Task: estimate the r2SCAN+rVV10 result for orthorhombic As2 Ba1 Mg1 Sn1 (space group Cmc2_1).
Answer: EFG tensor eigenvalue V_zz for Ba -7.59 ×10²¹ V/m², (V_xx − V_yy)/V_zz at the Ba site 0.94, abs(C_Q) for Ba 43.3 MHz, maximum barium nuclear quadrupole resonance (NQR) frequency 24.7 MHz, EFG tensor eigenvalue V_zz for Mg 0.43 ×10²¹ V/m² and (V_xx − V_yy)/V_zz at the Mg site 0.28